Simulation summary

DFT-r2SCAN predicts that Ag3Ru4 (space group R-3m) (+1% biaxial strain in the (0001) plane) has a mean density of states in a window of roughly ±0.2 eV centred on E$_F$ of 0.952 states/eV per atom, an E$_{strained}$ − E$_{unstrained}$ of 3.808 meV per atom and a ⟨σ$_∥$⟩ (tension positive) of 4.260 GPa.
r2SCAN+rVV10 shifted to the HSE06 gap predicts that monoclinic Li2CeAcTe4 (lithium cerium actinium telluride) (space group P2/m) has a refractive index along a* (λ = 589 nm) of 2.78, a refractive index at 589 nm for light polarized along b of 2.86 and a c-axis refractive index at 589 nm of 2.86.